## black P (space group Cmce), (011) face, top layer P, then P
r2SCAN+rVV10 results
surface energy σ: 0.5 J m⁻²

## RbHg2InI4 (space group P1)
r2SCAN+rVV10 results
distance to the convex hull: 95 meV/atom
energy of cohesion: 2.02 eV atom⁻¹
ρ_calc: 5.50 g/cm^3
formation energy with SOC: -0.640 eV atom⁻¹